Simulation summary

C5H9Cl5MoNO2 (P21) by r2SCAN+rVV10 => mean Bader effective charge QB of N -1.06 e, mean Bader effective charge QB of H 0.17 e, mean Bader effective charge QB of Mo 2.21 e, mean Bader effective charge QB of C 0.35 e, mean Bader effective charge QB of O -0.95 e, mean Bader effective charge QB of Cl -0.51 e
Ag2InGaTe2Se2 (C2), at 300 K by r2SCAN+rVV10 => 50% thermal conductivity accumulation frequency at 100 nm grain size 34 cm^-1, 90% thermal conductivity accumulation frequency at 100 nm grain size 86 cm^-1
lorándite TlAsS2 by MS2 => a-axis length 6.171 angstrom, b lattice parameter 11.384 angstrom, unit-cell edge length c 12.427 angstrom, lattice angle β 104.63 deg
Zr3S (zirconium sulfide) (Cmcm), (0 1 0) surface, terminated by S over 2 Zr by r²SCAN => directionally averaged tensile surface stress 3.6 N/m
Cu2GaCrO4 (copper gallium chromium oxide) (P-3m1) by r2SCAN+U => shear modulus 63.6 GPa, E-modulus 170 GPa, ν 0.34, density ρ 5.96 g/cm3, incompressibility K 163 GPa, universal anisotropic index 2.2
Sm2Te3 (samarium telluride) (Pnma) by r2SCAN+rVV10 (remark: 4f levels left out) => energy above hull (E_hull) 0.0 meV per atom, density ρ 7.23 g/cm3, ΔHf (incl. SOC) -1.703 eV/atom [measured: density 7.31 g/cm³ (orthorhombic)]
Ba2La2Cu2Ti2O11 (P4/mmm) by r²SCAN => incompressibility 146 GPa
K2Ag4S3 (potassium silver sulfide) (C2/m) by r²SCAN => pressure coefficient of the band gap dE_g/dP 1.0 meV/GPa, calculated hydrostatic deformation potential of the gap (dE_g/dlnV) -0.04 eV, calculated volume deformation potential of the minimum direct band gap -0.04 eV, incompressibility K 37.6 GPa
KCdSbCl6 (P312) by r²SCAN => cell volume per atom 31.0 Å³ per atom
HfTiFe3Ga intermetallic (R3m), double counting: fixed, bands: r2scan, kelvin: 600 by r2SCAN+DMFT at 600 K with a fixed double counting, paramagnetic => energy gap from paramagnetic DMFT 0.0 eV
SrLaAlO4 (strontium lanthanum aluminum oxide) (I4mm) by r²SCAN => maximum Pockels coefficient r_max 4.26 pm/V, largest EO figure of merit n³r 34.8 pm/V, maximum electro-optic figure of merit n³r/ε (ε along the field) 1.91 pm/V
Ti3Pt5 intermetallic (P4/mmm) by r²SCAN => density ρ 14.87 g/cm3, avg. NN distance rNN 2.662 angstrom, a-axis length 3.317 angstrom, unit-cell edge length c 11.36 angstrom, average distance from the Pt site to its first coordination shell 2.842 angstrom